r²SCAN gives CaPd6Al12 (R-3m) a unit cell volume (hexagonal axes) of 967.3 Å³ and a number of formula units Z of 3.